Simulation summary

GGA-PBEsol predicts that the (1 1 0) face of ZrIrPdAl in F-43m (6.7 Å film) has a work function of 4.18 eV.

vdW-DF2 gives the (1 1 1) face of Pd6BBi2 in Fm-3m (4.8 Å film) a work function of 4.90 eV.

r²SCAN predicts that the (1 0 1) face of SrCo2As2 in I4/mmm (terminated by As over Co) has a work function of 4.37 eV.

r²SCAN predicts that the (1 1 0) face of Hf3SiN in Cmcm (9.6 Å film) has a work function of 3.69 eV.

r2SCAN+rVV10 gives the (1 0 0) face of HfCoSi in P4/nmm (7.4 Å film) a work function of 4.18 eV.

r²SCAN predicts that the (100) surface of Mg5ZrPd6 in Immm (ending in Mg5ZrPd6 over Mg5ZrPd6) has a work function of 4.08 eV.

r²SCAN predicts that the (0001) face of Re2C in P6_3/mmc has a work function of 5.94 eV.

r²SCAN gives the (21-30) face of HfZr2 in P6/mmm a work function of 3.81 eV.

r²SCAN predicts that the (10-10) surface of SrAg5 in P6/mmm (ending in half a plane of Ag over 2 Ag) has a work function of 4.17 eV.

r2SCAN+rVV10 gives the (001) surface of ErSi in Cmcm a work function of 3.33 eV.

r²SCAN predicts that the (1 1 0) face of Er4PtCd in F-43m has a work function of 3.43 eV.

rev-vdW-DF2 gives the (11-20) face of Sc2SbTe in R3m (8.1 Å film) a work function of 4.05 eV.

r²SCAN gives the (0 1 2) face of Sc2PtGe in P2_1/m a work function of 4.13 eV.

r²SCAN gives the (10-10) face of ScTa2O6 in P321 a work function of 3.75 eV.

rev-vdW-DF2 gives a two-dimensional (2D) nanosheet of TaNbCSe2 (two layers, parallel, Se over Se) (remark: doubtful) a work function of 5.20 eV.